Calculated properties

According to r2SCAN+rVV10, CsZnCl3 (Pm-3m) has a total spin moment of 0.00 μB/formula unit.
At the DFT-r2SCAN level, Heusler GeMnPd₂ shows a net magnetic moment of 4.23 μB/formula unit.
At the DFT-PBE level, B₂Hf₂O₇ (No. 71) shows a net magnetic moment of 0.00 μB per formula unit.
According to DFT-r2SCAN, Cr₂CuMn₂O₈ (No. 64) (remark: another spin order may be lower) has a total moment μ_tot of 11.87 μB per formula unit.
At the DFT-PBEsol level, SrMn2As2 (P-3m1) (remark: not the ground state) shows a net magnetic moment of 4.61 μB per formula unit.
According to DFT-r2SCAN, K2NiVF7 (Imma) (remark: another spin order may be lower) has a magnetic moment of 4.00 μB per formula unit.
At the DFT-r2SCAN level, La3RuIn (Pm-3m) shows a total spin moment of 0.00 μB per formula unit.
According to DFT-r2SCAN, Mn3Pd12Al (P4/mmm) has a magnetic moment of 14.71 μB/formula unit.
According to DFT-HSE06, CuFeO₃Pb₂S (No. 129) (remark: another spin order may be lower) has a total magnetic moment per formula unit of 5.00 μB.
At the DFT-r2SCAN level, NiScTe (Pnma) shows a net moment per formula unit of 0.00 μB.
According to rVV10, Ni2TiSn (Fm-3m) has a total spin moment per formula unit of 0.00 μB.
According to DFT-r2SCAN, Au₂F₆O₂ (No. 2) has a total magnetic moment per formula unit of 0.00 μB.
According to r2SCAN+SOC, praseodymium tetraboride (PrB₄) (No. 127) (remark: other calculations of this phase find no net moment) has a net magnetic moment of 2.06 μB per formula unit.
According to PBEsol+U, CoKO₂ (No. 82) has a magnetic moment per formula unit of 0.00 μB.
At the HSEsol level, Hg₆K₂S₇ (No. 113) shows a net moment of 0.00 μB/formula unit.
At the DFT-PBE level, B₂CoSi₁₂ (No. 74) shows a magnetic moment of 0.00 μB per formula unit.
At the BEEF-vdW level, F₆PbRh (No. 148) (remark: another spin order may be lower) shows a magnetic moment of 1.00 μB/formula unit.
According to DFT-r2SCAN, O₆PuRuSr (No. 163) has a net magnetic moment of 0.00 μB/formula unit.
According to DFT-HSE06, O₂RbSc (No. 194) has a total magnetic moment per formula unit of 0.00 μB.
At the DFT-PBEsol level, Cr₂FeMo (No. 225) (remark: not the ground state) shows a magnetic moment per formula unit of 2.07 μB.
According to DFT-r2SCAN, MgRu₂Sn (No. 225) (remark: the magnetic order is undecided) has a net magnetic moment of 0.54 μB/formula unit.
At the r2SCAN+rVV10 level, AuBr₃ClK (No. 2) shows a magnetic moment per formula unit of 0.00 μB.
At the DFT (LDA) level, Pd₃Pu₂Zn (No. 166) (remark: another spin order may be lower) shows a net magnetic moment of 11.36 μB per formula unit.
According to r2SCAN+rVV10, BaCl₃H (No. 14) has a net magnetic moment of 0.00 μB/formula unit.